Formula; Symmetry; Case; Theory; Remark; E_strained − E_unstrained [meV/atom]
hexagonal Be; P6₃/mmc; uniaxial strain ε = +2.4% along [0001]; optB88-vdW; doubtful; 5.123